First-principles data

Ce2Na3NpTe6 (space group C2/m) by r²SCAN+rVV10 => unit cell volume 797.8 Å³, number of atoms in the cell 24